Calculated properties

## EuPb2Bi (P4/mmm)
r2SCAN+rVV10 results
CIELAB lightness L*: 89
a* coordinate in CIELAB color space: -2
b* value: 4
C*_ab: 5

## La-Pt-Cu-Ga compound La2Pt4CuGa3 (P-4m2)
DFT-r2SCAN results
CIELAB lightness L*: 77
a* coordinate in CIELAB color space: 6
b* value: 4
C*_ab: 7

## La5SiTe4 (I4/m)
r2SCAN+rVV10 results
CIELAB lightness L*: 57
a* coordinate in CIELAB color space: 0.00
b* value: -2
C*_ab: 2

## U-Ru-Be compound U2Ru3Be (R-3m)
DFT-r2SCAN results
CIELAB lightness L*: 84
a* coordinate in CIELAB color space: -1
b* value: 2
C*_ab: 3

## Mo-Zn compound MoZn5 (Cmmm)
DFT-r2SCAN results
CIELAB lightness L*: 75
a* coordinate in CIELAB color space: 0.00
b* value: 3
C*_ab: 3

## Nb-V-Pt compound NbVPt6 (P4/mmm)
DFT-r2SCAN results
CIELAB lightness L*: 82
a* coordinate in CIELAB color space: 1
b* value: -3
C*_ab: 3

## Pt6SnSb (platinum tin antimonide) (P4/mmm)
DFT-r2SCAN results
CIELAB lightness L*: 82
a* coordinate in CIELAB color space: -4
b* value: 1
C*_ab: 5

## Zr-Cu-Sn compound Zr3Cu4Sn2 (P-62m)
DFT-r2SCAN results
CIELAB lightness L*: 77
a* coordinate in CIELAB color space: -1
b* value: 3
C*_ab: 3